## In3AlF6 (space group Fmmm)
r2SCAN results
D_calc: 4.72 g/cm^3

## In2NbO5 (space group Pc)
r2SCAN results
D_calc: 6.11 g/cm^3
energy above the lowest-energy combination of other phases: 40 meV atom⁻¹
atomization energy per atom: 5.41 eV/atom

## amorphous Sn68Zr18In14 oxide
r²SCAN+rVV10 results
remark: a learned potential made the glass
material density: 6.390 g/cm^3
Young's modulus: 132.248 GPa
average number of nearest neighbors per cation: 6.000
bond length averaged over all bonds: 2.092 Å
formation energy E_f: -2.099 eV/atom

## InGaS2 (space group I4/mcm)
r2SCAN results
D_calc: 4.399 g/cm^3
mean distance to the closest neighbouring atom: 2.487 Å
lattice parameter a: 7.851 Å
c: 6.090 Å
average distance d_avg from S to the 2 nearest atoms: 2.301 Å

## ScCoBi7 (space group P63/mmc)
r²SCAN+rVV10 results
D_calc: 9.52 g/cm^3
energy above the lowest-energy combination of other phases: 243 meV atom⁻¹
atomization energy per atom: 2.95 eV/atom
N(E_F): 0.37 per eV per atom

## Yb (space group P63/mmc)
r2SCAN results
remark: elastically unstable
D_calc: 8.23 g/cm^3
lab value: Yb (fcc, Fm-3m): density 6.98 g/cm³ (293 K)

## amorphous Fe-B-Co (10 at.% B and 9 at.% Co, balance Fe)
r2SCAN results
remark: a learned potential made the glass
material density: 7.57 g/cm^3

## AlTiS3 (space group Fddd)
r²SCAN+rVV10 results
D_calc: 3.14 g/cm^3
energy above the lowest-energy combination of other phases: 110 meV atom⁻¹
atomization energy per atom: 4.93 eV/atom
N(E_F): 0.09 per eV per atom

## Ag2HgGeTe2Se2 (space group C2)
r2SCAN results
D_calc: 6.43 g/cm^3
energy above the lowest-energy combination of other phases: 24 meV atom⁻¹
atomization energy per atom: 2.64 eV/atom

## NaSrCaGeN3 (space group C2/m)
r2SCAN results
D_calc: 4.21 g/cm^3
atomization energy per atom: 4.02 eV/atom

## BaZrSnO5 (space group R3m)
r2SCAN results
D_calc: 6.34 g/cm^3
energy above the lowest-energy combination of other phases: 63 meV atom⁻¹
atomization energy per atom: 6.05 eV/atom

## Fe2Pt3 (space group Fdd2)
r2SCAN results
D_calc: 16.00 g/cm^3
energy above the lowest-energy combination of other phases: 86 meV atom⁻¹
atomization energy per atom: 5.51 eV/atom
N(E_F): 0.65 per eV per atom

## RuAs4 (space group I222), no spin
r²SCAN+rVV10 results
D_calc: 6.52 g/cm^3
atomization energy per atom: 3.95 eV/atom
N(E_F): 0.402 per eV per atom

## amorphous hafnium silicon aluminum oxide (Hf0.74Si0.18Al0.08O1.96)
r²SCAN+rVV10 results
remark: a learned potential made the glass
material density: 7.461 g/cm^3
Young's modulus: 125.599 GPa
average number of nearest neighbors per cation: 5.701
bond length averaged over all bonds: 2.018 Å
formation energy E_f: -3.525 eV/atom

## LaSc2N (space group R-3m)
PBEsol results
D_calc: 5.062 g/cm^3
mean distance to the closest neighbouring atom: 2.477 Å
lattice parameter a: 3.239 Å
c: 26.30 Å
average of the 12 shortest interatomic distances from the La site: 3.465 Å

## CaHgSe2 (space group R-3m)
r2SCAN results
D_calc: 6.59 g/cm^3
energy above the lowest-energy combination of other phases: 160 meV atom⁻¹
atomization energy per atom: 3.04 eV/atom